O'3-sodium nickel oxide [C2/m] (temperature: 300) was studied in r2SCAN+U (remark: without scattering by spins), where its largest eigenvalue of κ_lat (r2SCAN+U, phonon BTE, T = 300 K) equals 29.70 W/m-K, its κ_l,avg (300 K, isotopically pure, BTE, r²SCAN+U) equals 17.36 W/m-K, its r2SCAN+U phonon thermal conductivity in the a direction at 300 K from Boltzmann transport theory equals 13.14 W/m-K, its lattice thermal conductivity along the b axis at 300 K (BTE, r2SCAN+U) equals 29.70 W/m-K and its c-axis lattice thermal conductivity at 300 K from the Boltzmann transport equation with r2SCAN+U equals 8.59 W/m-K.
NiV4(PO4)6 [P-1] (temperature: 300) was studied in r2SCAN+U (remark: without scattering by spins), where its largest eigenvalue of κ_lat (r2SCAN+U, phonon BTE, T = 300 K) equals 4.24 W/m-K, its κ_l,avg (300 K, isotopically pure, BTE, r²SCAN+U) equals 3.45 W/m-K, its r2SCAN+U phonon thermal conductivity in the a direction at 300 K from Boltzmann transport theory equals 3.40 W/m-K, its lattice thermal conductivity along the b axis at 300 K (BTE, r2SCAN+U) equals 2.89 W/m-K and its c-axis lattice thermal conductivity at 300 K from the Boltzmann transport equation with r2SCAN+U equals 3.49 W/m-K.